First-principles data

Within HSE06+D3(BJ), HfSe2I2 (C2/m) is found to have a cell volume of 601.2 Å³ and a number of atoms in the cell of 20.

Mn5Si3-type Si3Zr5 was studied in rev-vdW-DF2, where its cell volume equals 305.6 Å³, its number of formula units Z equals 2 and its volume per atom equals 19.10 Å³.